Calculations on sulfur replacing oxygen in Br2OSr2 (space group Ibam, No. 72) (1 in 6) with mTASK yield a computed largest spacing between adjacent energy levels near the Fermi level of 5.941 eV and a computed HOMO-LUMO gap of 5.941 eV.
Calculations on NSe2Cl3 (space group P21/c) with r2SCAN+rVV10 yield a V_zz(N) of -8.00 ×10²¹ V/m², an electric field gradient asymmetry η at the nitrogen nucleus of 0.11, a N NQCC (absolute value) of 3.95 MHz and a highest zero-field quadrupole resonance frequency of the N nuclei of 3.08 MHz.
With r²SCAN, we obtain for the cadmium beryllium selenide CdBeSe2 (space group Cm, No. 8) (at 300 K) an intragrain lattice thermal conductivity along a for a grain size of 100 nm of 2.1 W/(m·K), a κ_L along b in a single 100 nm grain of 4.6 W/(m·K) and an intragranular κ_lat along the c axis (grain size 100 nm) of 3.1 W/(m·K).
Calculations on the magnesium manganese fluoride MgMnF5 (space group P-1, No. 2) with r2SCAN+U yield a computed slope of the minimum direct gap vs. ln(V/V_0) of 0.43 eV, a relative change in magnetic moment per unit volumetric strain, (dM/M)/(dV/V) of 0.07 and a modulus of hydrostatic compression of 58.4 GPa.
With r²SCAN, we obtain for orthorhombic tungstic oxide (space group Pbcn, No. 60) (-0.5% uniaxial strain along [100]) a min. optical phonon freq. at Γ (imag. as negative) of -30.39 cm⁻¹.
With r²SCAN, we obtain for intermetallic RbK3Cd2Sn2 (space group Pm, No. 6) a m*_DOS (electrons) of 0.81 m₀, an effective density of states for electrons at T = 300 K of 1.8e+19 cm^-3, an energy separation to the next conduction band of 0.62 eV, a hole mass of 0.90 m₀, a hole density-of-states effective mass of 1.0 m₀ and an effective density of states in the valence band at 300 K of 2.6e+19 cm^-3.
Calculations on amorphous Al86Y14 oxide with r2SCAN+rVV10 (remark: a learned potential made the glass) yield a mass per unit volume of 3.479 g/cc, an elastic modulus of 137.809 GPa, a mean number of nearest neighbours around a cation of 4.704, a mean bond length ⟨d⟩ of 1.898 Å and a per-atom formation energy of -3.318 eV/atom.
With r²SCAN, we obtain for InKO6Te2 (space group Pnma, No. 62) (remark: without LO-TO splitting) a highest Γ-point phonon frequency of 807 cm⁻¹.
Calculations on BaCu2In (space group R-3m) (on the lattice of BaPt2In) with PBEsol yield a bulk resistivity at room temperature of 31.6 uOhm cm.
Calculations on IrF4 (iridium(IV) fluoride) (space group Fdd2, No. 43) (at 600 K) with r²SCAN yield a lattice thermal conductivity of 2.1 W/(m·K), an isotope-pure lattice thermal conductivity (LTC) of 2.1 W/(m·K), a lattice thermal conductivity including grain-boundary scattering (100 nm grains) of 1.7 W/(m·K), a thermal diffusivity α (lattice only) of 0.69 mm²/s, a heat capacity at constant volume (C_v) of 3.04 MJ/(m³ K) and an anharmonic phonon linewidth as a percentage of phonon frequency (weighted by heat capacity) of 6.0.
Calculations on the magnesium manganese tantalum oxide Mg2MnTaO6 (space group P21/m, No. 11) with HSE06 yield a computed band gap E_g of 2.35 eV.
Calculations on Y3Zn9Si2 (space group Immm) with r²SCAN yield a 4d-projected electron count per Y site in the occupied bands of 2.8, an occupied Y 4d band centre relative to E_F of -2.23 eV, a 3d-projected electron count per Zn site in the occupied bands of 9.9, an occupied Zn 3d band centre relative to E_F of -7.63 eV, a 3p-projected electron count per Si site in the occupied bands of 3.8 and an occupied Si 3p band centre relative to E_F of -3.46 eV.
Calculations on Ga2Ti5N3 (space group R-3m) with r²SCAN yield a 450 nm reflectance of 54 %, a 550 nm reflectance of 55 %, a 633 nm reflectance of 57 % and a 650 nm reflectance of 58 %.
Calculations on BaBe2As2 (space group P-3m1) with r²SCAN yield an atomic volume of 20.7 Å^3/atom.
Calculations on intermetallic V4Rh3Pt (space group Pmma, No. 51) with r²SCAN yield a maximum spin moment within an atomic sphere of 1.13 Bohr magnetons and an energy of the lowest competing magnetic order relative to the lowest altermagnetic order of -8.0 meV per magnetic atom.
Calculations on intermetallic Mg2TiSn (space group P4/mmm, No. 123) with PBEsol yield an electronic density of states near the Fermi level (within about 0.2 eV) of 0.614 states/eV per atom, a mean Fermi speed of 3.779 10⁵ m/s, a G_VRH of 50.26 GPa, a Young's modulus E in the Hill approximation of 122.5 GPa, an elastic stiffness c11 of 126.9 GPa and an elastic stiffness c12 of 58.59 GPa.
Calculations on the silver platinum rhodium oxide AgPtRhO4 (space group Imma, No. 74) (at 300 K) with r²SCAN yield a median mean free path of heat-carrying phonons of 14 nm, a v_median of heat-carrying phonons of 2.1 km s⁻¹ and a median heat-carrier lifetime of 7.9 ps.
With r²SCAN, we obtain for intermetallic SrY2Sn2 (space group P4/mbm, No. 127) an atomic volume of 30.7 Å^3/atom.
With r2SCAN+U, we obtain for the lithium hafnium vanadium oxide Li4HfVO6 (space group C2, No. 5) a ΔE_hull of 46 meV per atom, a crystal density of 5.25 g/cc and a formation enthalpy with spin-orbit coupling of -2.740 eV/atom.
With r²SCAN, we obtain for Am3CmZr4O14 (space group R-3m, No. 166) an atomic volume of 13.8 Å^3/atom.
With r2SCAN with HSE06 band edges, we obtain for magnesium replacing samarium in KNaO5SmTa (space group P4/nmm, No. 129) (in the growth that favours it most) a defect formation energy at mid-gap of 1.28 eV.
Calculations on TiNi2Cu (space group I4/mmm) with r²SCAN yield an atomic volume of 11.8 Å^3/atom.
With r²SCAN, we obtain for intermetallic Mg6GaBi (space group Amm2, No. 38) a 450 nm reflectance of 82 %, a 550 nm reflectance of 82 %, a 633 nm reflectance of 81 % and a 650 nm reflectance of 80 %.
Calculations on intermetallic Y4Mg3Bi (space group R-3m, No. 166) with r²SCAN yield an interband imaginary permittivity ε″ at 3 eV of 12 and an interband imaginary permittivity ε″ at 5 eV of 5.4.